{"formula": "Cs5Au2Po", "sg": "I4/mcm, #140", "xc": "r²SCAN", "plasma frequency [eV]": 1.38, "rms Fermi velocity [×10⁵ m/s]": 2.34, "resistivity times mean free path [×10⁻¹⁶ Ω m²]": 69.3, "lowest plasma frequency [eV]": 1.33, "highest plasma frequency [eV]": 1.41, "resistivity times mean free path along best axis [×10⁻¹⁶ Ω m²]": 62.7}
{"formula": "Li2BaPa2O7", "sg": "I4/mmm, #139", "xc": "r²SCAN", "electrons per atom (filled shells, Ba 5p)": 5.9, "band centre from the valence band top (filled shells, Ba 5p) [eV]": -11.15, "electrons per atom (filled shells, Pa 6d)": 1.7, "band centre from the valence band top (filled shells, Pa 6d) [eV]": -3.05, "electrons per atom (filled shells, Pa 5f)": 1.5, "band centre from the valence band top (filled shells, Pa 5f) [eV]": -1.77}